Computed values

At the G0W0 from HSE06 level, CsK4BaMg8Ga8(NO)F48·2H2O in P1 shows a lowest direct QP gap from one-shot GW starting from HSE06 of 7.34 eV and an Eg^dir − Eg (HSE06+G0W0) of 0.00 eV.